Computed values

We ran HSE06 on CaAuF5 in P-1, no. 2 and found that its unit cell volume (7 atoms) is 130.3 Å³ and its volume per atom is 18.61 Å³. We ran r2SCAN on Sc2Ni3B6 in Cmmm, no. 65 and found that its unit cell volume (Z = 2) is 210.8 Å³ and its volume per atom is 9.580 Å³. When MnP-type nickel monosilicide in Pnma, no. 62 is calculated with r2SCAN, the unit cell volume is 95.20 Å³ and the number of formula units Z is 4. We ran HSE06 on Na2CoSnO4 in P2/m, no. 10 and found that its unit cell volume (8 atoms) is 91.44 Å³. When stishovite (SiO2) in P42/mnm is calculated with PBE, the unit cell volume (6 atoms) is 48.05 Å³ and the volume per atom is 8.008 Å³. When Cr2Ga3Si in Cmce, no. 64 is calculated with r2SCAN, the unit cell volume is 2154 Å³ and the number of formula units Z is 24. We ran r2SCAN on AlGeBO5 in Pnnm, no. 58 and found that its unit cell volume is 310.1 Å³ and its number of atoms in the cell is 32. When MgRhAl5 in P4/mmm is calculated with r2SCAN, the unit cell volume (7 atoms) is 117.7 Å³. We ran Stillinger-Weber (force field) on Cd3Hg2S4Te in Imm2, no. 44 and found that its unit cell volume (20 atoms) is 530.1 Å³. We ran PET-OMat-S (machine-learned potential) on HfIrSb in P4_2/mmc, no. 131 and found that its unit cell volume is 129.7 Å³, its number of atoms in the cell is 6 and its volume per atom is 21.61 Å³. When GeS2Br6F6 in P-1, no. 2 is calculated with r²SCAN+D4, the unit cell volume is 371.1 Å³, the number of atoms in the cell is 15 and the volume per atom is 24.74 Å³. When Sr2Pt2Cd in Immm is calculated with PBEsol, the unit cell volume is 242.2 Å³, the number of formula units Z is 2 and the volume per atom is 24.22 Å³. When PO2 in Im-3 is calculated with r²SCAN+D3(BJ), the unit cell volume (36 atoms) is 513.5 Å³ and the volume per atom is 14.26 Å³. When LaYPt4Ni6 in Immm, no. 71 is calculated with HSE06, the unit cell volume is 390.9 Å³ and the number of atoms in the cell is 24. We ran LDA on Sc2InAlO6 in R3, no. 146 and found that its unit cell volume (hexagonal axes) is 321.4 Å³ and its number of formula units Z is 3. We ran r2SCAN on Ba2TiTaO6 in Fm-3m, no. 225 and found that its unit cell volume is 532.8 Å³ and its number of atoms in the cell is 40. We ran r2SCAN on Al3Rh3NiPd2Zn3 in Imm2, no. 44 and found that its unit cell volume (24 atoms) is 317.4 Å³ and its volume per atom is 13.22 Å³. When C2H6Hg in P2_1/c, no. 14 is calculated with r²SCAN+D3(BJ), the unit cell volume is 377.5 Å³, the number of atoms in the cell is 36 and the volume per atom is 10.49 Å³. We ran r2SCAN on KAgPtF6 in P3m1, no. 156 and found that its unit cell volume (9 atoms) is 122.9 Å³. When hafnium(IV) silicate in P2, no. 3 is calculated with BLYP, the unit cell volume (Z = 3) is 347.9 Å³. When Li3Mg2Ni2RuO8 in Cmm2, no. 35 is calculated with r²SCANh, the unit cell volume is 285.1 Å³, the number of atoms in the cell is 32 and the volume per atom is 8.910 Å³. We ran HSE06 on Nb4B2SnO in P-6m2, no. 187 and found that its unit cell volume is 111.7 Å³ and its number of atoms in the cell is 8. When LiAg3 in Fm-3m, no. 225 is calculated with PBEsol, the unit cell volume (Z = 4) is 259.2 Å³. When Tl2TiGe3O9 in P6_3/m, no. 176 is calculated with r2SCAN, the unit cell volume (Z = 2) is 438.6 Å³ and the volume per atom is 14.62 Å³.